Calculated properties

Zr2PdN [R3m] was studied in HSE06, where its volume of the conventional unit cell (hexagonal axes) equals 186.3 Å³, its number of formula units Z equals 3 and its volume per atom equals 15.53 Å³.